First-principles data

Task: estimate the r2SCAN+rVV10 result for a (100)-cut slab of ordered GaAs0.4Sb0.6 (roughly 8 Å in thickness, a {110} face of the cubic parent, outermost arsenic substituted with nitrogen).
Answer: electron affinity (EA) 3.9 eV

Q: What does r2SCAN give for the (1 1 0) surface plane of magnesium oxide (film thickness 11.9 Å)?
A: The surface electron affinity (EA) is 2.2 eV.
Experimentally, MgO (Fm-3m) has a surface electron affinity of 1 eV.